Computed values

Compound	Symmetry	System	Method	Remark	E$_{surf}$ [J m⁻²]
Y2CoSe	Cmcm	(010) surface	r²SCAN	-	0.48
GdGaO3	Pnma	(110) surface, ending in O over half a plane of O and Gd	r²SCAN	-	1.58
(110) LiBSe$_2$O$_8$ surface	No. 81	-	r²SCAN	-	0.39
(112) CaMgGeO$_4$ surface	No. 62	-	r²SCAN	perhaps lowered by a distortion	1.22
(331) Heusler Co$_2$MnGe surface	-	-	RPBE	-	1.90
(010) ordered Ba$_{0.5}$Sr$_{0.5}$Ag$_2$SiS$_4$ surface	No. 16	-	r2SCAN+rVV10	-	0.53
Cs2RbGaOS2	P21/c	(011) surface	r²SCAN	-	0.20
CeFe2P2	I4/mmm	(100) surface, 5.7 Å film	HSE	doubtful: it includes the strain energy of another functional's geometry	2.41
(110) Sr$_2$IrN$_2$ surface	No. 139	terminated by Sr$_2$IrN$_2$ over Sr$_2$IrN$_2$	r²SCAN	-	0.55
Pd4Ge	Cmmm	(100) surface, 6.0 Å film	r²SCAN	-	1.41
(010) Ga$_{11}$WSe$_{30}$ surface	No. 1	-	r2SCAN+rVV10	-	0.13
Y(SeO3)F	P21/m	(001) surface, ending in YF over 2 O	r²SCAN	-	0.77
(201) TaGe surface	No. 198	-	GGA-PBEsol	-	2.19
(100) delta-gadolinium disilicate surface	No. 62	terminated by Si over 2 O	r²SCAN	-	1.16
(101) tetragonal barium tungsten oxide surface	-	-	r2SCAN+rVV10	-	0.68
(100) YGeS surface	No. 139	thickness t = 7.5 Å	GGA-PBEsol	-	1.15
CoPd2	C2/m	(001) surface, 11.9 Å film	HISS	doubtful: it includes the strain energy of another functional's geometry	1.02
Cu$_2$O (dicopper oxide)	No. 141	(101) facet, terminated by Cu over Cu and O	r²SCAN	-	0.65
(001) BaBi$_3$O$_4$SeCl surface	No. 129	different surface termination	r²SCAN	-	0.64
(10$\bar{1}$0) ScHf$_2$Rh$_4$Zn surface	No. 166	thickness t = 6.4 Å	MACE-MPA-0 (machine-learned potential)	-	1.78
(10$\bar{1}$0) MnFe$_3$ surface	No. 194	terminated by MnFe over 2 Fe	r²SCAN	-	1.93
(100) AuAg$_2$In surface	No. 119	thickness t = 4.2 Å	r²SCAN	-	0.82
SrCuScS3	Cmcm	(132) surface	r²SCAN	-	0.70
(100) YRh$_2$ surface	No. 227	terminated by half a layer of Y over 2 Rh	r²SCAN	-	1.88
LaTmO2Te	I4mm	(105) surface	r²SCAN	may be polar	0.82
(001) Si$_{16}$C$_{15}$O surface	No. 6	-	r²SCAN	may be polar	2.47
Pb2TiReO6	C2/m	(31-2) surface	r²SCAN	-	0.93
(101) Ca$_4$In$_2$N surface	No. 141	terminated by Ca over CaN, Ca and In	r²SCAN	-	0.80
Co4Pd3	I4/mmm	(107) surface	r²SCAN	-	1.75
Ba2Nb5O9	P4/mmm	(201) surface	r²SCAN	-	1.47
(010) Cu$_2$HgSiTeS$_3$ surface	No. 8	-	r2SCAN+rVV10	-	0.55
(0001) ordered Mg$_{0.2}$Cd$_{0.8}$O surface	No. 187	-	r²SCAN	-	0.59